Sr3Zn (P4/mmm) by r2SCAN -> volume of the conventional unit cell 167.4 Å³, number of formula units Z 1
SrZn2Ga3 (P6/mmm) by PBEsol -> volume of the unit cell (6 atoms) 115.1 Å³
B4C (Cm) by HSE06 -> unit cell volume 214.8 Å³, number of formula units Z 6
HgGa2O4 (Fd-3m) by r²SCAN+rVV10 -> unit cell volume 651.3 Å³, number of atoms in the cell 56
LaPdAg2 (R3m) by HSE06 -> unit cell volume (hexagonal axes) 273.4 Å³, number of atoms in the cell 12
U2HfSe6 (C2/m) by r²SCAN+rVV10 -> conventional cell volume (Z = 2) 521.5 Å³
HgSbTeI (Cm) by HSE06 -> volume of the conventional unit cell (Z = 2) 296.1 Å³, volume per atom 37.02 Å³
Si2OSeS2 (P-4n2) by r2SCAN -> cell volume (Z = 4) 565.4 Å³, volume per atom 23.56 Å³
SnPbS2 (P4/nmm) by r2SCAN -> volume of the conventional unit cell (Z = 2) 210.3 Å³
SrRhAs (P6_3/mmc) by HSE06 -> cell volume 138.7 Å³, number of formula units Z 2
TlScTe2 (P63/mmc) by r²SCAN+rVV10 -> cell volume V (8 atoms) 252.2 Å³
Cu4AsTe3 (Cmm2) by PBEsol -> unit-cell volume 656.3 Å³, number of formula units Z 4
MgFeNi4O8 (F-43m) by PBE+U -> conventional cell volume 584.1 Å³, number of atoms in the cell 56
Ag2CuVTe4 (P-42m) by PET-OMat-S (machine-learned potential) -> unit cell volume (8 atoms) 249.4 Å³
AcP (P6_3/mmc) by HSE06 -> volume of the conventional unit cell 126.5 Å³, number of formula units Z 2, volume per atom 31.63 Å³
BaAuSn3 (I4mm) by r2SCAN -> cell volume V (Z = 2) 286.0 Å³
Mg4PdPtSi2 (P-6m2) by r2SCAN -> volume of the conventional unit cell (Z = 1) 135.8 Å³
Na2Mn3O4 (C2/m) by r²SCAN+rVV10 -> volume of the conventional unit cell (36 atoms) 469.4 Å³
HfNbC2 (P4/mmm) by r2SCAN -> conventional cell volume (Z = 1) 47.28 Å³
In2GaAs2Sb (Imm2) by PBE -> unit cell volume (Z = 2) 354.5 Å³
FePtSi2 (P21) by PBE -> volume of the conventional unit cell 102.2 Å³, number of atoms in the cell 8, volume per atom 12.77 Å³
Co2NiSn2S2 (C2/m) by MACE-MPA-0 (machine-learned potential) -> cell volume 221.2 Å³, number of atoms in the cell 14
Sn2Re2S7Se (P3m1) by PBE+D3(BJ) -> volume of the unit cell 239.3 Å³, number of atoms in the cell 12
Zn6SeS2Te3 (P31m) by r²SCAN+SOC -> cell volume (Z = 1) 294.0 Å³, volume per atom 24.50 Å³